Simulation summary

| Formula | Symmetry | System | Theory | Remark | Result |
|---|---|---|---|---|---|
| Y2MgF8 (yttrium magnesium fluoride) | C2/m | - | HSE06 | - | calculated band gap 9.57 eV |
| InGa2N3 (indium gallium nitride) | Cmc21 | gallium vacancy defect (Vac_Ga) | r²SCAN with HSE06 band edges | further charges may be stable | transition level above valence band (+3/+2) 0.65 eV; transition level below conduction band (+3/+2) 1.51 eV; transition level above valence band (+2/+1) 1.05 eV; transition level below conduction band (+2/+1) 1.11 eV; transition level above valence band (0/-1) 1.39 eV; transition level below conduction band (0/-1) 0.77 eV |
| Ba3SnO (barium tin oxide) | Imma | - | r²SCAN+rVV10 | - | states at Fermi level with spin-orbit coupling 0.005 per eV per atom |
| Ni2Mo3O8 (nickel molybdenum oxide) | P63mc | - | r²SCAN+U | - | lead of the best altermagnetic order over the best other -1.2 meV per magnetic atom |
| a-Ge10As15Se69S6 | - | - | r²SCAN with HSE06's shift | a learned potential made the glass | refractive index at 1550 nm 2.546 |
| InAl3N2P2 | P3m1 | silicon-on-aluminum substitution (Si_Al) (site 2 of 3), 1 out of 12 | LDA | - | density of states within about 0.4 eV of the Fermi level 0.172 states/eV per atom |
| ScGa7N8 (scandium gallium nitride) | Cm | magnesium-on-scandium substitution (Mg_Sc), Δμ at the growth limit of lowest defect ΔH_f | r²SCAN with HSE06 band edges | further charges may be stable | formation energy with Fermi level at valence band top (charge -1) 1.54 eV |
| intermetallic InGa2Sn | P4/mmm | 119Sn Mössbauer parameters | r²SCAN | - | isomer shift against CaSnO3 or SnO2 (Sn) 2.73 mm/s; quadrupole splitting (Sn) 0.25 mm/s; field gradient Vzz (Sn) -3.05 ×10²¹ V/m²; field gradient's asymmetry (Sn) 0.00 |